Simulation summary

HSE03 gives intermetallic Lu2PdAg in P4/mmm a cell volume (4 atoms) of 86.67 Å³.
PET-OMat-S (machine-learned potential) gives strontium manganese niobium oxide (Sr2MnNbO6) in Fm-3m a cell volume of 518.2 Å³ and a number of atoms in the cell of 40.
DFT-PBEsol predicts that titanium bismuth oxide (TiBiO3) in Pm-3m has a cell volume of 60.47 Å³ and a number of atoms in the cell of 5.
DFT-PBEsol predicts that α-quartz SiO2 in P3221 has a cell volume of 116.1 Å³ and a number of atoms in the cell of 9.
MACE-MPA-0 (machine-learned potential) gives Al3As4In3Sb2 in P3m1 a cell volume (12 atoms) of 342.6 Å³ and a volume per atom of 28.55 Å³.
DFT (r2SCAN) gives lead bismuth tantalum oxide (Pb2BiTaO6) in Amm2 a cell volume of 337.2 Å³, a number of formula units Z of 2 and a volume per atom of 16.86 Å³.
PET-OMAD-S (machine-learned potential) gives MnP-type PdGe in Pnma a cell volume of 126.5 Å³ and a number of formula units Z of 4.
MACE-MPA-0 (machine-learned potential) predicts that strontium lanthanum niobium oxide (Sr2LaNbO6) in I4/m has a cell volume of 312.6 Å³ and a number of atoms in the cell of 20.